First-principles data

DFT-PBEsol gives hexagonal CsLaO2 (space group P63/mmc) a V/N of 20.5 Å³/atom.
DFT-r2SCAN gives orthorhombic Cr5Mn (space group Cmmm) a bulk elastic modulus of 77 GPa.
DFT-HSE06 gives rhombohedral Ba2MnPdO6 (space group R-3m) a magnitude of the largest Mn magnetic moment within atomic spheres of 2.64 Bohr magnetons.
r2SCAN+U predicts that Ni2Pt3O8 (space group C2/m) has an absolute value of the spin moment μS at the Ni site (SOC included) of 1.65 Bohr magnetons.
DFT-r2SCAN gives tetragonal La3Mg2Al (space group P4/mmm) a net magnetization of 0.00 μB/atom.
DFT-r2SCAN gives orthorhombic Cs2RuO4 (space group Pnma) an elastic modulus c44 of 6.5 GPa, an elastic modulus c55 of 11.8 GPa and an elastic modulus c66 of 10.4 GPa.
DFT-r2SCAN predicts that tetragonal ScRh2Pt (space group P4/mmm) has an enthalpy of formation of -0.83 eV atom⁻¹.
DFT-r2SCAN predicts that orthorhombic NdRh3Si2 (space group Imma) has a DOS at the Fermi level of 0.16 per eV per atom.
r2SCAN+rVV10 predicts that a-YAlHfOxNy (Y:Al:Hf = 38:34:28, O:N = 56:44) (remark: a learned potential made the glass; this method failed its lab check; its conductivities tend to be low) has an Allen–Feldman κ at 600 K of 0.944 W m-1 K-1.
r2SCAN+rVV10 gives orthorhombic TaS2Br (space group Cmcm) an average net Bader charge per Ta atom of 2.11 e, an average net Bader charge per S atom of -0.81 e and an average net Bader charge per Br atom of -0.49 e.
DFT-r2SCAN gives monoclinic PtRuO4 (space group P21/c) a Ru–O nearest-neighbor distance of 1.96 Å and a Pt–O nearest-neighbor distance of 1.98 Å.
B3LYP gives geikielite (MgTiO3) (space group R-3) a calculated E_gap of 5.55 eV. Measurements on it find a band gap of 3.7 eV (298 K).